- SrAl12O19 (strontium hexaaluminate) in P6_3mc, hexagonal: r2SCAN 3p orbital population per Al atom (occupied states) 0.7, VBM-referenced center of mass of the occupied Al 3p partial DOS -4.28 eV, 2p orbital population per O atom (occupied states) 5.2, VBM-referenced center of mass of the occupied O 2p partial DOS -3.09 eV
- Rb3ScS3 in C2/m, monoclinic: r²SCAN+rVV10 formation energy -1.69 eV/atom
- ZrRh3B in Pm-3m, cubic: r2SCAN scattering efficiency of the strongest Raman line 0 ×10⁻⁹ per cm per sr, total Raman scattering efficiency 0 ×10⁻⁹ per cm per sr
- YSc4N5 in I4/m, (100) surface, 3.6 Å film: r2SCAN surface energy γ 1.69 J/m^2